Q: What does phonons alone in r2SCAN, at 300 K give for CaPd [Cmcm] (spin-orbit: if heavy)?
A: The phonon-limited resistivity at 300 K in r2SCAN, with any correction for spin-orbit coupling is 15.61 μΩ cm and the mean free path of electrons at 300 K in r2SCAN, with any correction for spin-orbit coupling is 24.5 nm.

Task: estimate the phonons alone in r2SCAN, at 300 K result for hexagonal Ti3Sc2B10 [P6/mmm] (spin-orbit: if heavy).
Answer: phonon-limited resistivity at 300 K in r2SCAN, with any correction for spin-orbit coupling 10.93 μΩ cm and mean free path of electrons at 300 K in r2SCAN, with any correction for spin-orbit coupling 17.6 nm